Simulation summary

formula, space group, functional, result
Sr3TbRhO6, "R-3c, rhombohedral", r2SCAN, vibrational entropy S_vib at T = 50 K 16 J/(mol K); vibrational entropy S_vib at T = 100 K 67 J/(mol K); vibrational entropy S_vib at T = 200 K 172 J/(mol K); vibrational entropy S_vib at T = 298 K 255 J/(mol K); vibrational entropy S_vib at T = 600 K 429 J/(mol K); vibrational entropy S_vib at T = 1000 K 564 J/(mol K)
Ni2Pd3Cu3, "Immm, orthorhombic", r2SCAN, distance to the convex hull 66 meV atom⁻¹; cohesive energy 4.19 eV atom⁻¹; electronic DOS g(E_F) 0.74 per eV per atom; bare electronic specific heat coefficient γ 14.00 mJ/(mol K²); D_calc 10.3 g/cm³
CaLaFe2O6, "Pmn2_1, orthorhombic", r²SCAN+U, distance to the convex hull 8 meV atom⁻¹; electronic DOS g(E_F) 0.12 per eV per atom; bare electronic specific heat coefficient γ 2.9 mJ/(mol K²); D_calc 5.58 g/cm³
NbMnPt6, P4/mmm, r2SCAN, distance to the convex hull 0.0 meV atom⁻¹; cohesive energy 6.12 eV atom⁻¹; electronic DOS g(E_F) 0.48 per eV per atom; bare electronic specific heat coefficient γ 9.12 mJ/(mol K²); D_calc 17.83 g/cm³; formation enthalpy with spin-orbit coupling -0.628 eV atom⁻¹
Hf3Fe2Cu, "P4/mmm, tetragonal", PBEsol+DMFT, electronic specific heat coefficient 7.962 mJ/(mol K²)
Ca2Au3AlGe4, "P-4m2, tetragonal", r2SCAN, distance to the convex hull 86 meV atom⁻¹; cohesive energy 3.83 eV atom⁻¹; electronic DOS g(E_F) 0.23 per eV per atom; bare electronic specific heat coefficient γ 5.5 mJ/(mol K²); D_calc 8.16 g/cm³; formation enthalpy with spin-orbit coupling -0.489 eV atom⁻¹
K2Cu2GeS4, P2/c, r2SCAN, vibrational entropy S_vib at T = 50 K 45.0 J/(mol K); vibrational entropy S_vib at T = 100 K 122.4 J/(mol K); vibrational entropy S_vib at T = 200 K 240.3 J/(mol K); vibrational entropy S_vib at T = 298 K 321.3 J/(mol K); vibrational entropy S_vib at T = 600 K 472.5 J/(mol K); vibrational entropy S_vib at T = 1000 K 585.0 J/(mol K)
LaFeRhGe2, I-4m2, r2SCAN, distance to the convex hull 60 meV atom⁻¹; cohesive energy 5.04 eV atom⁻¹; electronic DOS g(E_F) 0.44 per eV per atom; bare electronic specific heat coefficient γ 5.25 mJ/(mol K²); D_calc 7.91 g/cm³